Calculated properties

In4As2PSb (I-4) by r²SCAN -> conventional cell volume 469.3 Å³, number of atoms in the cell 16
CaCu4P2 (R-3m) by vdW-DF3-opt2 -> volume of the conventional unit cell (hexagonal axes) 306.0 Å³, number of formula units Z 3
Hf2N2Te (Fmm2) by r²SCAN -> unit cell volume 354.8 Å³, number of formula units Z 4, volume per atom 17.74 Å³
ZrNbRu2 (Fm-3m) by TM -> unit-cell volume (Z = 4) 261.8 Å³